Calculations on Mg1 Pb3 S4 (Amm2) with MACE-MPA-0 (machine-learned potential) yield a cell volume V of 423.9 Å³ and a number of formula units Z of 2.
Calculations on CuSn2Sb3 (R3m) with r2SCAN+rVV10 yield a volume of the conventional unit cell (hexagonal axes) of 463.0 Å³ and a number of formula units Z of 3.